{"compound": "IrRuNiBa3O9", "space_group": "P-3m1", "method": "r2SCAN", "largest atomic moment [μB]": 1.72, "magnetisation [T]": 0.06, "size of the spin polarisation at Fermi level [%]": 100, "lead of parallel spins over the best other order [meV per magnetic atom]": -12}
{"compound": "Hf", "space_group": "Im-3m", "method": "r2SCAN", "states at the Fermi level [per eV per atom]": 1.79}
{"compound": "Co(0001) on top of LiGaO2(010)", "method": "r2SCAN+rVV10 with HSE06 band edges", "electron barrier [eV]": 1.48}
{"compound": "BaSr2O3 (barium strontium oxide)", "space_group": "P-3m1", "system": "substitutional La impurity at the Sr site", "method": "HSE06", "remark": "further charges may be stable", "transition level above valence band (+1/0) [eV]": 4.14, "transition level below conduction band (+1/0) [eV]": 0.01}
{"compound": "intermetallic W7Mo24Pt", "space_group": "Fm-3m", "method": "a learned potential, quasi-harmonic to first order, on a structure that the potential relaxed and DFT didn't", "thermal expansion along c at 300 K by a learned potential [10⁻⁶/K]": 5.0}
{"compound": "C26H34I2N6Ni", "space_group": "P-1", "method": "r2SCAN+rVV10", "electrons per atom (filled shells, N 2p)": 2.6, "band centre from the valence band top (filled shells, N 2p) [eV]": -6.24, "electrons per atom (filled shells, H 1s)": 0.7, "band centre from the valence band top (filled shells, H 1s) [eV]": -6.18, "electrons per atom (filled shells, Ni 3d)": 8.8, "band centre from the valence band top (filled shells, Ni 3d) [eV]": -0.87}
{"compound": "sodium orthoantimonate", "space_group": "P2/c", "method": "r2SCAN", "electronic permittivity by r2SCAN": 3.01}
{"compound": "ordered BaMg0.5Zn1.5In2", "space_group": "P-4m2", "method": "r2SCAN", "states at the Fermi level per eV per atom of its element (Ba 5d)": 0.56, "states at the Fermi level per eV per atom of its element (Zn 3d)": 0.010, "states at the Fermi level per eV per atom of its element (In 5s)": 0.045, "states at the Fermi level per eV per atom of its element (In 5p)": 0.58}
{"compound": "CdI2-type cobalt dioxide", "method": "r2SCAN + SOC", "orbital moments (spins along [0.50 1 −0.22], Co) [μB]": 0.070, "orbital moments (spins along [0.50 1 −0.22], O) [μB]": 0.003, "orbital moments (spins along [0.35 0.70 1], Co) [μB]": 0.009, "orbital moments (spins along [0.35 0.70 1], O) [μB]": 0.001}
{"compound": "ordered CdS0.8Se0.2", "space_group": "I4/m", "system": "uniaxial [001] strain of -2%", "method": "TM", "volume [Å³/atom]": 20.3}
{"compound": "LaP(100) (Fm-3m) grown on YPtSb(100) (F-43m)", "method": "r2SCAN+rVV10 with HSE06 band edges", "valence offset (film less substrate) [eV]": -0.60, "conduction offset (film less substrate) [eV]": -1.17}
{"compound": "CO4SF2(100) surface", "space_group": "P42cm", "method": "r2SCAN+rVV10", "surface energy [J/m2]": 0.12}
{"compound": "Fm-3m Rb2Te(111) on Fd-3m Si(111)", "method": "r2SCAN+rVV10", "shortest distance across [Å]": 2.58}
{"compound": "Mn2Ti3NbP6O24", "space_group": "R3", "method": "r2SCAN+U", "bulk over shear modulus": 2.55, "longitudinal sound speed [km/s]": 7.79, "transverse sound speed [km/s]": 3.95, "mean sound speed [km/s]": 4.43, "Debye temperature [K]": 564, "minimum lattice thermal conductivity [W/(m K)]": 1.6}
{"compound": "a-AsSeS (atomic ratio As:Se:S = 12:31:57)", "method": "r2SCAN with HSE06's shift", "remark": "a learned potential made the glass", "refractive index at 1550 nm": 2.341}
{"compound": "intermetallic Hf4FeNi", "space_group": "I422", "method": "r2SCAN", "sizes of spin moments (with spin-orbit coupling, Fe) [μB]": 1.28, "sizes of spin moments (with spin-orbit coupling, Ni) [μB]": 0.15}
{"compound": "Ni6Ga8Si (nickel gallium silicide)", "space_group": "R-3", "method": "r2SCAN", "field gradient Vzz (Ni) [×10²¹ V/m²]": 1.23, "field gradient's asymmetry (Ni)": 0.67, "quadrupole coupling size (Ni) [MHz]": 4.81, "highest NQR line (Ni) [MHz]": 2.58, "field gradient Vzz (Si) [×10²¹ V/m²]": 6.23, "field gradient's asymmetry (Si)": 0.00}
{"compound": "ε-FeO(OH)", "space_group": "Pmn21", "method": "r2SCAN+U", "field gradient Vzz (Fe) [×10²¹ V/m²]": 1.76, "field gradient's asymmetry (Fe)": 0.50, "field gradient Vzz (H) [×10²¹ V/m²]": 2.80, "field gradient's asymmetry (H)": 0.06, "quadrupole coupling size (H) [MHz]": 0.193, "highest NQR line (H) [MHz]": 0.148}
{"compound": "GaP(110) covered by HfSi", "method": "r2SCAN with HSE06 band edges", "remark": "this method failed a lab check: a barrier's change between two contacts on one III–V crystal; this method failed a lab check: a barrier's change between two nitrides or other such compounds on Si or Ge", "electron barrier [eV]": 0.878, "hole barrier [eV]": 1.36}
{"compound": "Ruddlesden-Popper Ru3Sr4O10", "space_group": "I4/mmm", "method": "r2SCAN", "net moment [μB/atom]": 0.36}
{"compound": "C6H4ClCu2N5", "space_group": "Cc", "method": "r2SCAN+rVV10", "energy of formation [eV/atom]": 0.02}
{"compound": "Sc2AlN3 (scandium aluminum nitride)", "space_group": "Pmmn", "method": "PET-OMAD-S (machine-learned potential)", "volume [Å³/atom]": 10.2}
{"compound": "intermetallic Ca2PtCu", "space_group": "P21/m", "method": "r2SCAN", "colour CIELAB (L*)": 77, "colour CIELAB (a*)": -2, "colour CIELAB (b*)": 5, "colour CIELAB (C*)": 6}
{"compound": "Ba3Cu2Zn2As4 (barium copper zinc arsenide)", "space_group": "P-3m1", "method": "r2SCAN+rVV10", "mean on site force constant (Ba) [N/m]": 73, "mean on site force constant (Cu) [N/m]": 67, "mean on site force constant (Zn) [N/m]": 67, "mean on site force constant (As) [N/m]": 105}